{"formula": "C18H22CuN4O6", "sg": "P-1", "xc": "r2SCAN+rVV10", "electrons per atom (filled shells, C 2p)": 2.7, "band centre from the valence band top (filled shells, C 2p) [eV]": -5.53, "electrons per atom (filled shells, O 2p)": 4.7, "band centre from the valence band top (filled shells, O 2p) [eV]": -3.62}
{"formula": "NaLa(NH2)4", "sg": "Cc", "xc": "HSE06", "calculated least direct gap [eV]": 4.18, "calculated band gap with spin-orbit coupling [eV]": 4.12}
{"formula": "(0 1 0)-oriented Ce4NS3Cl3 surface", "sg": "Cmc2_1", "case": "S-terminated, with 2 Cl beneath", "xc": "r2SCAN", "surface energy [J/m2]": 0.32}
{"formula": "CaV2O6", "sg": "C2/m", "case": "native calcium interstitial", "xc": "r2SCAN with HSE06 band edges", "remark": "further charges may be stable", "unpaired electrons (charge +2)": 0.00, "unpaired electrons (charge +1)": 1}